DFT results

According to HSE06, HgW6O18 (P6) (temperature: 300) has a component of the lattice thermal conductivity tensor along c at 300 K (DFT-HSE06, BTE) of 8.75 W/m·K.